## Ta5Pb (Cmmm)
DFT-r2SCAN results
minimum optical phonon frequency ω_min at the Γ point (imaginary modes negative): 64.62 1/cm

## ordered ferroelectric Hf0.5Zr0.5O2, interstitial H (H_i) diffusion, q=-1
RPA+ on r2SCAN's orbitals results
remark: this method missed its lab check
barrier height for migration in the [0 0 1] direction: 0.75 eV

## zircon-type HfSiO4, interstitial Hf, in the growth limit that most favours this defect
r2SCAN with HSE06 band edges results
E_form at the VBM (q = -3): 27.20 eV
E_form at the VBM (q = -4): 35.22 eV

## Sc4NiAu3 (P4/mmm, No. 123)
DFT-r2SCAN results
formation energy per atom: -0.7 eV atom⁻¹

## Rh4SiSb3 (Pm, No. 6)
DFT-r2SCAN results
reflectivity at 450 nm: 47 %
reflectivity at 550 nm: 51 %
reflectivity at 633 nm: 50 %
reflectivity at 650 nm: 50 %

## tin (100)/1L arsenene junction
r2SCAN+rVV10 results
ideal work of separation (unrelaxed): 0.397 J/m²
height of the monolayer above the substrate surface: 3.14 angstrom
work function Φ of the contact: 4.14 eV

## V0.25Pb0.75O (P4/nmm, No. 129), substitutionally disordered alloy
r2SCAN+rVV10 results
mixing energy: 32.8 meV atom⁻¹
interaction parameter Ω: 0.350 eV per shared site
crystal density: 8.28 g/cm^3
(V − V_Vegard)/V_Vegard: 3.4 %

## HfTiSe2Te2 (P3m1, No. 156)
r2SCAN+D3(BJ) results
remark: without LO-TO splitting
highest Γ-point phonon frequency: 287 1/cm